{"compound": "MnAuGa2", "space_group": "Pmma", "method": "MACE-MPA-0 (machine-learned potential)", "unit cell volume [Å³]": 130.7, "number of formula units Z": 2}
{"compound": "In5BN6", "space_group": "#8", "method": "PET-MAD-S 1.6 (machine-learned potential)", "unit cell volume (Z = 2) [Å³]": 331.6}